| Compound | Symmetry | Functional | Result |
|---|---|---|---|
| GaTi$_3$B$_4$ | Pmmm | DFT-r2SCAN | field gradient Vzz (Ga) 2.05 ×10²¹ V/m²; field gradient's asymmetry (Ga) 0.00; quadrupole coupling size (Ga) 8.48 MHz; highest NQR line (Ga) 4.24 MHz |
| CaZnBr4 | Cmcm | r²SCAN+rVV10 | electron mass (along a) 0.36 m_e; electron mass (along c) 0.48 m_e; electron mass (along b) 0.69 m_e |